Computed values

compound & space group & system & theory & remark & result \\
\hline
TiTaRu4GaGe & P4/mmm & temperature: 300 & r2SCAN & without scattering by electrons & lattice thermal conductivity in its best direction at 300 K by the Boltzmann equation in r2SCAN 18.13 W/(m K); mean lattice thermal conductivity with one isotope of each element at 300 K by the Boltzmann equation in r2SCAN 21.14 W/(m K); lattice thermal conductivity along a at 300 K by the Boltzmann equation in r2SCAN 18.13 W/(m K); lattice thermal conductivity along b at 300 K by the Boltzmann equation in r2SCAN 18.13 W/(m K); lattice thermal conductivity along c at 300 K by the Boltzmann equation in r2SCAN 16.14 W/(m K) \\
ordered Mg0.8Hg0.2S & Cmc2_1 & temperature: 300 & r2SCAN & - & lattice thermal conductivity in its best direction at 300 K by the Boltzmann equation in r2SCAN 5.19 W/(m K); mean lattice thermal conductivity with one isotope of each element at 300 K by the Boltzmann equation in r2SCAN 3.71 W/(m K); share of the heat-carrying phonons' scattering that is by four-phonon collisions at 300 K by the Boltzmann equation in r2SCAN 18.4 %; free path beyond which half of the heat is carried at 300 K by the Boltzmann equation in r2SCAN 14.5 nm; lattice thermal conductivity along a at 300 K by the Boltzmann equation in r2SCAN 2.38 W/(m K); lattice thermal conductivity along b at 300 K by the Boltzmann equation in r2SCAN 3.28 W/(m K) \\
cubic boron phosphide & - & - & r2SCAN & - & lattice thermal conductivity in its best direction at 300 K by the Boltzmann equation in r2SCAN 469.91 W/(m K) \\
BeGa2SnN4 & I-42m & temperature: 300 & r2SCAN+rVV10 & - & lattice thermal conductivity in its best direction at 300 K by the Boltzmann equation in r2SCAN 56.64 W/(m K); mean lattice thermal conductivity with one isotope of each element at 300 K by the Boltzmann equation in r2SCAN 59.09 W/(m K); share of the heat-carrying phonons' scattering that is by four-phonon collisions at 300 K by the Boltzmann equation in r2SCAN 2.2 %; free path beyond which half of the heat is carried at 300 K by the Boltzmann equation in r2SCAN 170.2 nm; lattice thermal conductivity along a at 300 K by the Boltzmann equation in r2SCAN 56.64 W/(m K); lattice thermal conductivity along b at 300 K by the Boltzmann equation in r2SCAN 56.64 W/(m K) \\
La3AgIn2Se8 & I-42d & temperature: 300 & r2SCAN & - & lattice thermal conductivity in its best direction at 300 K by the Boltzmann equation in r2SCAN 0.46 W/(m K); mean lattice thermal conductivity with one isotope of each element at 300 K by the Boltzmann equation in r2SCAN 0.43 W/(m K); share of the heat-carrying phonons' scattering that is by four-phonon collisions at 300 K by the Boltzmann equation in r2SCAN 20.0 %; free path beyond which half of the heat is carried at 300 K by the Boltzmann equation in r2SCAN 8.0 nm; lattice thermal conductivity along a at 300 K by the Boltzmann equation in r2SCAN 0.41 W/(m K); lattice thermal conductivity along b at 300 K by the Boltzmann equation in r2SCAN 0.41 W/(m K) \\
ordered In0.5Ga0.5Te0.5Se0.5 & R3m & temperature: 300 & r2SCAN+rVV10 & - & lattice thermal conductivity in its best direction at 300 K by the Boltzmann equation in r2SCAN 11.60 W/(m K); mean lattice thermal conductivity with one isotope of each element at 300 K by the Boltzmann equation in r2SCAN 8.39 W/(m K); share of the heat-carrying phonons' scattering that is by four-phonon collisions at 300 K by the Boltzmann equation in r2SCAN 13.2 %; free path beyond which half of the heat is carried at 300 K by the Boltzmann equation in r2SCAN 98.4 nm; lattice thermal conductivity along a at 300 K by the Boltzmann equation in r2SCAN 11.60 W/(m K); lattice thermal conductivity along b at 300 K by the Boltzmann equation in r2SCAN 11.60 W/(m K) \\
InGaS2 & Pmn21 & temperature: 300 & r2SCAN+rVV10 & - & lattice thermal conductivity in its best direction at 300 K by the Boltzmann equation in r2SCAN 9.12 W/(m K); mean lattice thermal conductivity with one isotope of each element at 300 K by the Boltzmann equation in r2SCAN 6.85 W/(m K); share of the heat-carrying phonons' scattering that is by four-phonon collisions at 300 K by the Boltzmann equation in r2SCAN 5.0 %; free path beyond which half of the heat is carried at 300 K by the Boltzmann equation in r2SCAN 92.8 nm; lattice thermal conductivity along a at 300 K by the Boltzmann equation in r2SCAN 9.12 W/(m K); lattice thermal conductivity along b at 300 K by the Boltzmann equation in r2SCAN 3.42 W/(m K) \\